compound; symmetry; theory; result
niobium indium boride (Nb2InB); #194; DFT (r2SCAN); "electrons per atom (filled shells, B 2p) 2.4; band centre from the Fermi level (filled shells, B 2p) -2.90 eV"
K3Tl3MgBr8; R-3m; r²SCAN+rVV10; "electrons per atom (filled shells, K 3p) 6.0; band centre from the valence band top (filled shells, K 3p) -12.37 eV; electrons per atom (filled shells, Tl 6s) 2.0; band centre from the valence band top (filled shells, Tl 6s) -3.45 eV; electrons per atom (filled shells, Tl 6p) 0.8; electrons per atom (filled shells, Br 4p) 5.6"